formula & space group & system & theory & remark & result \\
\hline
Sr$_2$BiAmO$_6$ & P2$_1$/c, no. 14 & - & r2SCAN meta-GGA & - & net spin moment 0.0 μB/atom \\
C$_{19}$H$_{14}$N$_2$O$_4$ & P-1, no. 2 & - & r²SCAN+rVV10 shifted to the HSE06 gap & - & long-wavelength refractive index 2.05; high-frequency dielectric constant 4.19; index of refraction at 589 nm 2.41; long-wavelength birefringence 0.974; birefringence at 589 nm 1.683; energy at which direct absorption first reaches 1 per micrometre 2.23 eV \\
trigonal MgCl$_2$ (0001)/rhombohedral AlF$_3$ (0001) stack & - & - & r²SCAN+rVV10 with HSE06 band edges & - & valence band discontinuity ΔE$_v$ (positive if higher in MgCl$_2$) 5.51 eV; conduction band discontinuity ΔE$_c$ (positive if higher in MgCl$_2$) 1.76 eV \\
Rb2NaTcO4 & I-4 & - & r²SCAN-L & - & atomic volume 18 A^3/atom \\
CdSn3O4 & Amm2 & -1% biaxial strain in the (001) plane & PBEsol+D3(BJ) & - & calculated band gap 0.0 eV \\
film of trigonal Zr$_5$Te$_6$ (11-20) on rhombohedral Sb$_2$TeSe$_2$ (0001) & - & - & r²SCAN+rVV10 & - & shortest nearest-neighbor distance across the interface 2.82 Å \\
Ag2MgSiTe4 & I-42m & Te vacancy, in the growth that favours it most & r²SCAN+rVV10 with HSE06 band edges & further charges may be stable & ΔE$_f$(q = +2) with the Fermi energy at the VBM 1.79 eV; ΔE$_f$(q = +1) with the Fermi energy at the VBM 1.97 eV; ΔE$_f$(q = 0) with the Fermi energy at the VBM 2.40 eV \\
AlB2-type HfB2 & P6/mmm & - & r2SCAN meta-GGA & - & temperature derivative of thermal pressure in the a direction at room temperature 3.7 MPa/K; temperature derivative of thermal pressure in the b direction at room temperature 3.7 MPa/K; thermal pressure coefficient along the c axis at room temperature 3.8 MPa/K \\
Zn$_2$SnTe$_4$ & P-42m, no. 111 & - & r²SCAN+rVV10 & - & DOS at E$_F$ with SOC 0.009 per eV per atom \\
CsRh5S8 & C2/m & - & r²SCAN+SOC & - & r2SCAN band gap with spin-orbit coupling 0.64 eV \\
LiNd$_3$SiS$_7$ & P6$_3$, no. 173 & - & r2SCAN meta-GGA & - & E(VB) − E(VB−1) 0.01 eV \\
Sn3Bi & P4/mmm & - & r²SCAN+rVV10 & - & average Bader charge of Sn 0.06 e; average Bader charge of Bi -0.17 e \\
K3NpO4(OH)2·2H2O & P21/c & - & r2SCAN meta-GGA & - & rms vibrational amplitude of O in the a direction at 298 K 0.134 Å; rms displacement of O along the b axis at 298 K 0.144 Å; r.m.s. amplitude of thermal vibration of O along the c-axis at T = 298 K 0.132 Å; rms vibrational amplitude of H in the a direction at 298 K 0.171 Å; rms displacement of H along the b axis at 298 K 0.174 Å; r.m.s. amplitude of thermal vibration of H along the c-axis at T = 298 K 0.177 Å \\
K$_2$NaGaP$_2$ & Ibam, no. 72 & hole transport & HSE06+SOC & - & Seebeck coefficient at 900 K and a carrier concentration of 1e+18 cm⁻³ 811 μV K⁻¹; Seebeck coefficient at 900 K and a carrier concentration of 1e+19 cm⁻³ 612 μV K⁻¹; Seebeck coefficient at 900 K and a carrier concentration of 1e+20 cm⁻³ 414 μV K⁻¹; Seebeck coefficient at 900 K and a carrier concentration of 1e+21 cm⁻³ 220 μV K⁻¹ \\
NiMn$_3$Am$_4$O$_{12}$ & P-1, no. 2 & - & r²SCAN+U & - & partial DOS of Ni 3d states at E$_F$ per eV and Ni atom 0.002; partial DOS of Mn 3d states at E$_F$ per eV and Mn atom 0.030; partial DOS of Am 6d states at E$_F$ per eV and Am atom 0.001; partial DOS of Am 5f states at E$_F$ per eV and Am atom 0.066; partial DOS of O 2p states at E$_F$ per eV and O atom 0.009 \\
RbCaVI2Cl4 & C2 & spins alternating (110) planes & r2SCAN meta-GGA & - & max. atomic spin moment m$_s$ 1.885 μB \\